Computed values

At the r2SCAN meta-GGA level, RuPd5Pt3 in Imm2 (remark: doubtful) shows a magnetic moment of 0.00 μB/formula unit.
At the PBEsol+SOC level, UFe4Al in F-43m (remark: doubtful; another spin order may be lower) shows a magnetic moment of 4.57 μB/formula unit.
At the r2SCAN meta-GGA level, Hf12Ti35Ru in Pm shows a magnetic moment of 0.00 μB/formula unit.
According to r²SCAN+rVV10, Sr2La3Ge3 in P63/mcm (remark: the magnetic order is undecided) has a magnetic moment of 0.98 μB/formula unit.
According to r2SCAN meta-GGA, GdPdAs in Pnma (remark: the magnetic order is undecided) has a magnetic moment of 7.01 μB/formula unit.
According to r²SCAN+rVV10, double perovskite Sr2CuWO6 has a magnetic moment of 0.00 μB/formula unit.
According to r2SCAN meta-GGA, Ti5WAl2 in I4/mmm has a magnetic moment of 0.00 μB/formula unit.
According to r²SCAN+rVV10, Hg3Bi2P4 in Pm has a magnetic moment of 0.00 μB/formula unit.
According to r2SCAN meta-GGA, Mg5Ta3N8 in R-3m has a magnetic moment of 0.00 μB/formula unit.
According to r2SCAN meta-GGA, ZrRh3Zn2 in P-3m1 has a magnetic moment of 0.00 μB/formula unit.
According to PBEsol0, EuLiTeH in P4/nmm (remark: another spin order may be lower) has a magnetic moment of 7.0 μB/formula unit.
According to r2SCAN meta-GGA, NaHf5Zr4Al6C12Bi2 in P-3m1 has a magnetic moment of 0.00 μB/formula unit.
According to r2SCAN meta-GGA, Sr6ScAl(BO3)6 in R-3 has a magnetic moment of 0.00 μB/formula unit.
According to HSEsol, Mg2TaN3 in C2/c has a magnetic moment of 0.00 μB/formula unit.
At the r2SCAN meta-GGA level, Ta2MoH2 in C2/c shows a magnetic moment of 0.00 μB/formula unit.
At the r2SCAN meta-GGA level, PrAgGa2 in R-3m (remark: 4f moments left out) shows a magnetic moment of 0.00 μB/formula unit.